First-principles data

compound; space group; method; volume of the conventional unit cell (hexagonal axes) [Å³]; number of atoms in the cell
LuBi(BO3)2; R-3, rhombohedral; r²SCAN; 364.8; 30